Simulation summary

compound, symmetry, system, functional, result
barium manganese sulfide (Ba2MnS3), "Pnma, #62", evaluated at temperature T = 300 K, r2SCAN+rVV10, frequency at which the normalised accumulated lattice thermal conductivity reaches 50% 38 cm⁻¹; frequency at which the normalised accumulated lattice thermal conductivity reaches 90% 99 cm⁻¹
ThNi2Si2, I4/mmm, "(101) surface, ending in Si over Ni", DFT-r2SCAN, isotropic surface stress f (tensile positive) 2.1 N/m
strontium rhodium platinum boride (Sr2Rh4PtB4), "Fmmm, #69", -, DFT-r2SCAN, density of states at the Fermi energy including spin-orbit interaction 0.09 per eV per atom
Co-Ni-Zn compound CoNiZn2, "P4/mmm, #123", -, DFT-r2SCAN, imaginary dielectric function ε2 (interband only) at 3 eV 8.7; imaginary dielectric function ε2 (interband only) at 5 eV 9.7
Pd-Pt-Ag compound Pd6PtAg2, "C2/m, #12", -, DFT-r2SCAN, magnitude of ms(Pd) with SOC 0.13 μB; magnitude of ms(Pt) with SOC 0.22 μB; total spin mag. moment incl. SO coupling 0.95 μB per formula unit
thallium osmium bromide (Tl2OsBr6), "I4/mmm, #139", -, r2SCAN+rVV10 shifted to the HSE06 gap, long-wavelength refractive index 2.36; electronic dielectric constant 5.57; refractive index at a wavelength of 589 nm 2.62; zero-frequency electronic birefringence Δn(0) 0.146; birefringence (λ = 589 nm) 0.221; photon energy hν at the 1 per micron onset of direct absorption 1.57 eV
Ti-W-Pt compound Ti2WPt, "P4/mmm, #123", -, DFT-r2SCAN, real permittivity ε′ at 633 nm -8.1; ε″(633 nm) 29
Sn6SiO8, P63mc, -, DFT-HSE06, computed E_gap 2.43 eV